Simulation summary

## AlRbS3 in Cc
HSE06 hybrid DFT results
atomic volume: 29 Å³/atom

## ThNa4S4 in C2/m
r2SCAN+rVV10 shifted to the HSE06 gap results
direct absorption onset at α = 1 μm⁻¹: 3.61 eV
computed onset energy in excess of the band gap E_g: 0.13 eV
direct absorption onset at α = 10 μm⁻¹: 4.06 eV
optical absorption coefficient for vertical transitions at a wavelength of 589 nm: 0.00 per μm
photovoltaic efficiency limit of a 0.5 μm film from direct optical transitions: 0.8 %

## PdMg2O4 in Cmmm, at a temperature of 300 K
r2SCAN meta-GGA results
median heat-carrier speed in the least thermally conductive direction: 3.1 km s⁻¹
median lifetime of phonons carrying heat along the worst-conducting direction: 17 ps

## ScCu2O4 in I41/a
r2SCAN meta-GGA results
copper phonon band centre: 257 cm^-1
scandium phonon band centre: 242 cm^-1
oxygen phonon band centre: 455 cm^-1